DFT results

crystal & space group & theory & result \\
\hline
Co10CuNi & Cm & DFT-PBEsol & unit-cell volume (24 atoms) 249.6 Å³ \\
Al5P3Sb2 & R3m & DFT (r2SCAN) & unit-cell volume (hexagonal axes, 30 atoms) 715.9 Å³ \\
CdPO$_{3}$F & R$\bar{3}$ & r²SCAN+rVV10 & unit-cell volume (hexagonal axes, 36 atoms) 483.8 Å³ \\
PbSi$_{2}$CGe$_{2}$ & Imm2 & DFT-PBEsol & unit-cell volume (12 atoms) 250.8 Å³ \\
V$_{3}$Ta$_{3}$Si$_{2}$ & R32 & hybrid DFT (HSE06) & unit-cell volume (hexagonal axes) 354.6 Å³; number of formula units Z 3; volume per atom 14.78 Å³ \\
In$_{3}$Rh$_{4}$La$_{2}$ & Cmce & DFT (r2SCAN) & unit-cell volume (36 atoms) 741.6 Å³; volume per atom 20.60 Å³ \\
Ag$_{5}$LaS$_{4}$ & C2/m & r²SCAN-L & unit-cell volume 448.5 Å³; number of atoms in the cell 20; volume per atom 22.43 Å³ \\
ZrS$_{2}$ & P6$_{3}$mc & r²SCAN+rVV10 & unit-cell volume 138.8 Å³; number of atoms in the cell 6 \\
In$_{4}$Cu & Pm$\bar{3}$m & DFT-PBEsol & unit-cell volume (Z = 1) 126.9 Å³ \\
Ca$_{2}$SrNa$_{3}$AsSb$_{2}$ & Amm2 & PET-OMat-S (machine-learned potential) & unit-cell volume (Z = 2) 519.3 Å³ \\
ReMoS$_{4}$ & P$\bar{6}$m2 & rev-vdW-DF2 & unit-cell volume (6 atoms) 105.9 Å³ \\
In$_{4}$Sb$_{3}$Se & I4/mmm & r²SCAN+rVV10 & unit-cell volume (Z = 2) 429.9 Å³ \\
Zn2P2O7 & P21/c & DFT-PBEsol & unit-cell volume (22 atoms) 242.8 Å³; volume per atom 11.03 Å³ \\
ZnMg$_{2}$O$_{3}$ & Immm & BLYP & unit-cell volume 121.2 Å³; number of formula units Z 2 \\
Ca2BiH & P4/nmm & hybrid DFT (HSE06) & unit-cell volume (Z = 2) 190.9 Å³ \\
W$_{4}$Ta$_{3}$Hf & P4/mmm & DFT-PBEsol & unit-cell volume 134.6 Å³; number of formula units Z 1; volume per atom 16.83 Å³ \\
HgLiCl$_{3}$ & C2/m & rVV10 & unit-cell volume (20 atoms) 492.6 Å³; volume per atom 24.63 Å³ \\
ordered Ba$_{0.5}$Sr$_{0.5}$InI$_{3}$ & R3 & SevenNet-l3i5 (machine-learned potential) & unit-cell volume (hexagonal axes) 1563 Å³; number of atoms in the cell 30 \\
MoPt2-type Pt$_{2}$V & Immm & DFT (LDA) & unit-cell volume 83.19 Å³; number of formula units Z 2 \\
ZrSc$_{2}$MgN$_{4}$ & I$\bar{4}$2m & r²SCAN+D3(BJ)-ATM & unit-cell volume (16 atoms) 228.4 Å³ \\
Co$_{2}$Zr$_{4}$B & Fd$\bar{3}$m & DFT-PBE & unit-cell volume (112 atoms) 1906 Å³; volume per atom 17.02 Å³ \\
thenardite-type Ag$_{2}$SO$_{4}$ & - & DFT (r2SCAN) & unit-cell volume (Z = 8) 766.1 Å³; volume per atom 13.68 Å³ \\
AlB$_{5}$N$_{6}$ & Amm2 & PBE+D3(BJ) & unit-cell volume 235.9 Å³; number of formula units Z 2 \\
filled skutterudite Ru$_{4}$CeP$_{12}$ & - & PBE0 & unit-cell volume (34 atoms) 515.4 Å³; volume per atom 15.16 Å³ \\